According to a fit to the RPA's screening (on r2SCAN's bands), cation-ordered rock-salt Li<sub>3</sub>NbO<sub>4</sub> has an inverse screening length μ of 1.41 Å⁻¹.
At the a fit to the RPA's screening (on r2SCAN's bands) level, Sb(BF4)F4 (space group Cmcm) shows an inverse screening length μ of 1.45 Å⁻¹.
At the a fit to the RPA's screening (on r2SCAN's bands) level, SmBiS<sub>3</sub> (space group Pnma, no. 62) shows an inverse screening length μ of 1.26 Å⁻¹.
At the a fit to the RPA's screening (on r2SCAN's bands) level, Ca2CdSb2 (space group Pnma) shows an inverse screening length μ of 1.16 Å⁻¹.
At the a fit to the RPA's screening (on r2SCAN's bands) level, Li2Si2O5 (space group Ccc2) shows an inverse screening length μ of 1.38 Å⁻¹.
At the a fit to the RPA's screening (on r2SCAN's bands) level, Lu2BeO4 (space group Pnma) shows an inverse screening length μ of 1.44 Å⁻¹.